First-principles data

Q: What does r2SCAN meta-GGA give for tetragonal Bi1 Ge2 Hf1 O8 (I4̄m2)?
A: The quadrupole coupling size (Hf) is 327 MHz and the highest NQR line (Hf) is 70.2 MHz.

Q: What does r²SCAN+rVV10 give for orthorhombic Ba1 Bi2 Mg2 (Fddd)?
A: The quadrupole coupling size (Mg) is 1.49 MHz, the highest NQR line (Mg) is 0.447 MHz, the field gradient Vzz (Bi) is -8.00 ×10²¹ V/m², the field gradient's asymmetry (Bi) is 0.19, the quadrupole coupling size (Bi) is 81.7 MHz and the highest NQR line (Bi) is 13.6 MHz.

Q: What does r2SCAN meta-GGA give for tetragonal Cu2 P4 Sr1 (I4/mmm)?
A: The quadrupole coupling size (Cu) is 8.33 MHz, the highest NQR line (Cu) is 4.17 MHz, the field gradient Vzz (P) is 8.25 ×10²¹ V/m² and the field gradient's asymmetry (P) is 0.96.

Task: estimate the r2SCAN meta-GGA result for phase Egg (AlSiO₃(OH)).
Answer: quadrupole coupling size (H) 0.173 MHz, highest NQR line (H) 0.132 MHz, field gradient Vzz (Si) 3.49 ×10²¹ V/m² and field gradient's asymmetry (Si) 0.91

Q: What does r²SCAN+rVV10 give for Ca2LaSb2 (P-3m1)?
A: The quadrupole coupling size (Ca) is 0.281 MHz, the highest NQR line (Ca) is 0.060 MHz, the field gradient Vzz (Sb) is 2.89 ×10²¹ V/m², the field gradient's asymmetry (Sb) is 0.00, the quadrupole coupling size (Sb) is 38.0 MHz and the highest NQR line (Sb) is 11.4 MHz.

Q: What does r²SCAN+rVV10 give for monoclinic K2 Mn1 S6 Zr2 (C2/m)?
A: The quadrupole coupling size (Mn) is 6.16 MHz, the highest NQR line (Mn) is 1.81 MHz, the field gradient Vzz (Zr) is 0.192 ×10²¹ V/m², the field gradient's asymmetry (Zr) is 0.07, the quadrupole coupling size (Zr) is 0.818 MHz and the highest NQR line (Zr) is 0.245 MHz.

Q: What does r2SCAN meta-GGA give for Ru2HfSn (P4/mmm)?
A: The quadrupole coupling size (Hf) is 703 MHz, the highest NQR line (Hf) is 151 MHz, the field gradient Vzz (Sn) is 8.53 ×10²¹ V/m² and the field gradient's asymmetry (Sn) is 0.00.

Task: estimate the r²SCAN+rVV10 result for Th2OsI2 (R-3m).
Answer: quadrupole coupling size (I) 94.6 MHz and highest NQR line (I) 28.4 MHz

Q: What does r²SCAN+rVV10 give for tetragonal Ba2 Pd3 Sb4 Sc1 (P4̄m2)?
A: The quadrupole coupling size (Sc) is 4.86 MHz and the highest NQR line (Sc) is 1.04 MHz.

Task: estimate the r2SCAN meta-GGA result for Pt2MnIn (I4/mmm).
Answer: quadrupole coupling size (In) 49.3 MHz and highest NQR line (In) 8.21 MHz

Q: What does r²SCAN+rVV10 give for rhombohedral Ba1 Br2 H6 N2 (R3̄m)?
A: The quadrupole coupling size (N) is 3.47 MHz, the highest NQR line (N) is 2.61 MHz, the field gradient Vzz (H) is 3.49 ×10²¹ V/m², the field gradient's asymmetry (H) is 0.12, the quadrupole coupling size (H) is 0.241 MHz and the highest NQR line (H) is 0.188 MHz.

Q: What does r2SCAN meta-GGA give for Ca2ZnAsP (Cmc21)?
A: The quadrupole coupling size (As) is 91.0 MHz, the highest NQR line (As) is 52.3 MHz, the field gradient Vzz (P) is -4.55 ×10²¹ V/m² and the field gradient's asymmetry (P) is 0.68.

Task: estimate the r²SCAN+rVV10 result for orthorhombic C₆H₈MnO₄S₂ (P2₁2₁2).
Answer: quadrupole coupling size (S) 38.4 MHz and highest NQR line (S) 20.8 MHz

Task: estimate the r2SCAN meta-GGA result for MgNiSi (I4/mmm).
Answer: quadrupole coupling size (Ni) 7.11 MHz, highest NQR line (Ni) 3.60 MHz, field gradient Vzz (Si) 0.48 ×10²¹ V/m² and field gradient's asymmetry (Si) 0.00

Q: What does r2SCAN meta-GGA give for orthorhombic Cu1 Ga2 Pd3 (Ibam)?
A: The quadrupole coupling size (Ga) is 21.3 MHz and the highest NQR line (Ga) is 10.7 MHz.

Q: What does r2SCAN meta-GGA give for BaMg2Ga (P4/nmm)?
A: The quadrupole coupling size (Ga) is 8.40 MHz and the highest NQR line (Ga) is 4.20 MHz.